formula; space group; functional; result; measured
ThPtSn; F4̄3m; HSE06; "calculated direct gap Eg^dir 1.24 eV; calculated band gap in the presence of spin-orbit coupling 0.95 eV; calculated minimum vertical band gap in the presence of SOC 1.13 eV"; -
Cs₅GaBr₆; C2/m; HSE06; "calculated direct gap Eg^dir 4.91 eV; calculated band gap in the presence of spin-orbit coupling 4.88 eV"; -
Cu₂PdF₈; C2/m; HSE06; calculated direct gap Eg^dir 2.99 eV; -
Ba₂Si₅N₈; Pmn2₁; GW (G0W0 from r2SCAN); "calculated direct gap Eg^dir 4.69 eV; QP weight at the VBM 0.79; quasiparticle renormalization factor Z at the CBM 0.84; calculated band gap in the presence of spin-orbit coupling 4.69 eV; calculated minimum vertical band gap in the presence of SOC 4.69 eV"; optical gap 4.0 eV (approximate, reflection spectra), optical gap 3.98 eV (approximate)
Ag₂HgBr₃Cl; Cm; HSE06; "calculated direct gap Eg^dir 1.95 eV; calculated band gap in the presence of spin-orbit coupling 1.90 eV; calculated minimum vertical band gap in the presence of SOC 1.92 eV"; -
Ag5GaCl8; I-4; HSE06; "calculated direct gap Eg^dir 3.03 eV; calculated band gap in the presence of spin-orbit coupling 3.00 eV"; -
MgIrBr₆; C2/m; HSE06; calculated direct gap Eg^dir 1.05 eV; -
Rb3MoO3F3; R3; HSE06; "calculated direct gap Eg^dir 5.57 eV; calculated band gap in the presence of spin-orbit coupling 5.56 eV"; -
OsO(PO4); C2/c; HSE06; calculated direct gap Eg^dir 1.98 eV; -
Cu2MgCr4S8; R-3m; HSE06; calculated direct gap Eg^dir 1.62 eV; -
NaLi₂AsBr₆; R3; HSE06; "calculated direct gap Eg^dir 3.91 eV; calculated band gap in the presence of spin-orbit coupling 3.74 eV; calculated minimum vertical band gap in the presence of SOC 3.74 eV"; -
InHCl₄; C2/c; HSE06; "calculated direct gap Eg^dir 5.13 eV; calculated band gap in the presence of spin-orbit coupling 5.12 eV"; -